Calculated properties

formula; symmetry; system; method; calculated E_g [eV]; observed
perovskite potassium tantalum oxide; -; +2.4% uniaxial strain along [001]; QSGW; 4.5; unstrained KTaO3 (perovskite, Pm-3m): band gap 3.5 eV
(10-10) trigonal HfPd3Al2 surface; P-3m1; 11.5 Å film; N12; 0.0; -
orthorhombic germanium monotelluride (GeTe); Cmc2_1; on the lattice of SiTe; HISS; 0.0; unstrained GeTe (R3m): optical gap 0.8 eV (crystalline, approximate absorption edge, probably Burstein-shifted above the true gap)
orthorhombic Cr3BO6; Pnma; -; r2SCAN; 2.3; -